Computed values

compound	symmetry	method	remark	result
tetragonal Eu2AlSiO6	P4/mmm	HSE06	-	unit cell volume 100.9 Å³; number of formula units Z 1
orthorhombic WIr2	Cmcm	r²SCAN	-	unit cell volume 175.3 Å³; number of atoms in the cell 12
Rb3As	P63/mmc	PBEsol	-	unit cell volume 334.7 Å³; number of atoms in the cell 8
rhombohedral Al2B3P4N	R3m	HSE06	-	unit cell volume (hexagonal axes) 411.0 Å³; number of atoms in the cell 30
trigonal InAlPAs	P3m1	LAK	-	unit cell volume 100.1 Å³; number of formula units Z 1; volume per atom 25.03 Å³
monoclinic CsBi4Te6 (cesium bismuth telluride)	C2/m	LAK	-	unit cell volume (Z = 8) 3633 Å³
monoclinic Y4Ga2Si5	P2/m	r²SCAN	-	unit cell volume 221.6 Å³; number of atoms in the cell 11; volume per atom 20.15 Å³
Heusler Pd2MnSn	-	r²SCAN	-	unit cell volume 262.6 Å³; number of formula units Z 4; volume per atom 16.41 Å³
hexagonal RbAu4Al6	P-6m2	r²SCAN	-	unit cell volume (11 atoms) 205.1 Å³
Hf5Bi2N3	R-3m	vdW-DF2	-	unit cell volume (hexagonal axes) 532.7 Å³; number of atoms in the cell 30; volume per atom 17.76 Å³
cubic PbHF	F-43m	PBEsol	doubtful	unit cell volume (Z = 4) 194.8 Å³; volume per atom 16.23 Å³
trigonal Cu6Sn	P3	r²SCAN	-	unit cell volume 1131 Å³; number of atoms in the cell 77
cubic CrAu3	Pm-3m	AM05	-	unit cell volume 65.83 Å³; number of formula units Z 1; volume per atom 16.46 Å³
rhombohedral Ca4Ag2Ga	R-3m	PBEsol	-	unit cell volume (hexagonal axes, 21 atoms) 568.3 Å³
monoclinic Li4MgZnSiGeO8	Pm	rigid-ion Morse (force field)	-	unit cell volume 169.9 Å³; number of formula units Z 1
rhombohedral TlCoF6	R-3	r²SCAN	-	unit cell volume (hexagonal axes) 322.3 Å³; number of formula units Z 3
tetragonal Ti2MnPdPt2Al2	P-4m2	r²SCAN	-	unit cell volume 118.2 Å³; number of formula units Z 1; volume per atom 14.77 Å³
trigonal TaMo2	P-3m1	PBEsol	-	unit cell volume (3 atoms) 47.98 Å³
monoclinic AlB15Se16	Cm	r²SCAN+D4	-	unit cell volume (Z = 2) 1077 Å³
orthorhombic ThReB4	Cmmm	PBEsol	-	unit cell volume (24 atoms) 262.0 Å³
tetragonal CoO (cobalt(II) oxide)	I-4m2	PBEsol	-	unit cell volume 42.04 Å³; number of formula units Z 2
Sc3GaN4	P-3m1	PBEsol	-	unit cell volume (16 atoms) 202.7 Å³
orthorhombic ordered TaGa0.5Al0.5	Cmmm	LDA	-	unit cell volume 126.3 Å³; number of atoms in the cell 8
triclinic Sr7Pa4WF44	P1	r²SCAN	-	unit cell volume (56 atoms) 882.0 Å³
orthorhombic HfZrTi2Si4	Pmm2	PBEsol	-	unit cell volume 128.3 Å³; number of formula units Z 1
WC-type molybdenum phosphide	-	PET-OMAD-S (machine-learned potential)	-	unit cell volume 28.15 Å³; number of formula units Z 1
ScGe3	P63/mmc	r²SCAN	-	unit cell volume 147.4 Å³; number of atoms in the cell 8
orthorhombic LaY2Mg2	Cmcm	r²SCAN	-	unit cell volume 606.2 Å³; number of atoms in the cell 20; volume per atom 30.31 Å³
tetragonal Sc2Pd2Pb	P4/mbm	HSE06	-	unit cell volume 195.2 Å³; number of formula units Z 2
tetragonal KSb2NbO6	P4mm	SevenNet-0+D3(BJ) (machine-learned potential)	-	unit cell volume (Z = 1) 163.3 Å³
cubic NiCd3	Pm-3m	PET-OMat-S (machine-learned potential)	-	unit cell volume (Z = 1) 72.81 Å³
orthorhombic Co2N (dicobalt nitride)	Pnnm	MACE-MPA-0 (machine-learned potential)	-	unit cell volume 54.78 Å³; number of atoms in the cell 6